Within rMS-RPBEl, Y2BiO2 (I4/mmm) is found to have a unit cell volume (10 atoms) of 205.6 Å³.

rhombohedral ordered Ba0.75Sr0.25Si2 (R32, No. 155) was studied in r2SCAN, where its volume of the conventional unit cell (hexagonal axes, 36 atoms) equals 897.4 Å³.

hexagonal Na2O4PbSn (P-6m2, No. 187) was studied in SevenNet-l3i5 (machine-learned potential), where its conventional cell volume equals 131.2 Å³ and its number of atoms in the cell equals 8.

tetragonal BeZr2 (I4/mcm, No. 140) was studied in r2SCAN, where its conventional cell volume (12 atoms) equals 216.1 Å³.

tetragonal Br2ClCsHg (P4/mmm, No. 123) was studied in r2SCAN+rVV10, where its cell volume V (5 atoms) equals 163.0 Å³ and its volume per atom equals 32.60 Å³.

Within HSE06, orthorhombic AgAu3Zn8Zr4 (Imm2, No. 44) is found to have a unit cell volume of 551.0 Å³ and a number of formula units Z of 2.

tetragonal HfO8Zr3 (I-42m, No. 121) was studied in PBEsol, where its unit cell volume equals 265.0 Å³ and its number of formula units Z equals 2.

Within PBEsol, hexagonal InPd3 (P63/mmc, No. 194) is found to have a unit cell volume (8 atoms) of 125.3 Å³ and a volume per atom of 15.67 Å³.

monoclinic B3Ca4GdO10 (Cm, No. 8) was studied in vdW-DF-cx, where its volume of the conventional unit cell (36 atoms) equals 447.1 Å³ and its volume per atom equals 12.42 Å³.

Within MACE-MPA-0 (machine-learned potential), tetragonal Ga2LaNiRu (P4/nmm, No. 129) is found to have a unit cell volume of 185.7 Å³, a number of formula units Z of 2 and a volume per atom of 18.57 Å³.

Within r2SCAN, K2Mg2Nb4O13 (C2/m) is found to have a unit-cell volume of 577.9 Å³ and a number of formula units Z of 2.

Within r2SCAN, orthorhombic B2Mo2Ni is found to have a unit cell volume of 102.1 Å³, a number of atoms in the cell of 10 and a volume per atom of 10.21 Å³.